Computed values

| compound | symmetry | functional | long-wavelength refractive index | ion-clamped dielectric constant | real refractive index (589 nm) | birefringence Δn at long wavelengths | optical anisotropy Δn (589 nm) | Vd |
|---|---|---|---|---|---|---|---|---|
| KY(TeO3)2 | Pnma | r2SCAN shifted to the HSE06 gap | 1.86 | 3.46 | 1.90 | 0.095 | 0.109 | 28 |